Formula  Space group  Method  Unit cell volume [Å³]  Number of atoms in the cell
tetragonal ScTi4C5  I4/m  DFT (r2SCAN)  211.6  20